TiLi₂TeO₆ [R3]; r2SCAN+rVV10; total spin moment: 0.00 μB/formula unit
MnHfB₂O₆ [R-3]; PBE; total spin moment: 0.00 μB/formula unit
Pd₄EuLaSi₄ [P4/mmm]; r²SCAN; total spin moment: 0.00 μB/formula unit
GaHf3N5 [P21/m]; r²SCAN; total spin moment: 0.00 μB/formula unit
MnBeSeS [Pmm2]; BLYP (remark: not the ground state); total spin moment: 5.00 μB/formula unit
Heusler ZrCo2Sn [Fm-3m]; PBEsol; total spin moment: 2.00 μB/formula unit
BeLiAs [P4/nmm]; r2SCAN+rVV10; total spin moment: 0.00 μB/formula unit
Ni11Ge2BTe3 [Amm2]; r²SCAN (remark: the magnetic order is undecided); total spin moment: 1.03 μB/formula unit
V₂PuPbO₈ [C2/m]; r²SCAN; total spin moment: 4.00 μB/formula unit
K2BaBiH [P4/mmm]; r²SCAN; total spin moment: 0.00 μB/formula unit
MnCdTe₂ [Pmm2]; HISS (remark: not the ground state); total spin moment: 5.0 μB/formula unit
SnRh₃Ni₉Sb₈Te₇ [P3m1]; r²SCAN; total spin moment: 0.00 μB/formula unit